Computed values

Experiment gives Ta3AlC2 (P63/mmc) a density of 12.2 g/cm³ (theoretical density from lattice parameters). Calculations on Ta3AlC2 (P63/mmc) with r2SCAN yield a theoretical density of 12.45 g cm⁻³, a formation energy with respect to competing phases of -15 meV atom⁻¹, a cohesive energy (E_coh) of 7.77 eV/atom and a DOS at the Fermi level of 0.07 per eV per atom.
Calculations on hexagonal Ti(10-10)/cubic NaBr(100) with r2SCAN+rVV10 yield a shortest film–substrate distance of 2.69 Å and an interface dipole potential of 1.35 eV.
Calculations on Fe2MnAl (I4mm) with r2SCAN yield an average linear thermal expansivity at T = 300 K of 12.8 ppm/K, an electronic part of the thermal expansion of 0.1 ppm/K, an average Gruneisen parameter at 300 K of 1.41, a (∂P/∂T)_V at 300 K of 4.3 MPa/K and a ZPE-induced relative change in equilibrium volume of 0.66 % of volume.
With r2SCAN, we obtain for the (1 0 4) surface plane of HfZrCo4B4 (P4/mmm) (without spin polarization) a surface energy of 2.91 J/m².
Calculations on Ba3Bi (P21/m) with r2SCAN+rVV10 yield an elastic tensor component C46 of 0.4 GPa.
Calculations on Ca5LaMg4 (P4/mmm) with r2SCAN (remark: metallic, and in good metals electrons carry most of the heat) yield a B/G ratio of 1.62, a longitudinal sound velocity of 4.54 km/s, a transverse elastic wave velocity v_t of 2.65 km/s, a v_m of 2.93 km/s, a Debye characteristic temperature of 271 K and a minimum lattice thermal conductivity of 0.53 W/mK.
As measured, YbNi2B2C (I4/mmm) has a band gap of 0 eV (a metal, no gap). Calculations on YbNi2B2C (I4/mmm) with MS0 (remark: 4f levels left out) yield a calculated band gap of 0.00 eV.
Calculations on La3Fe2Sn7 (Cmmm) with r2SCAN yield a size of the spin moment per iron atom with spin-orbit interaction included of 2.45 μ_B.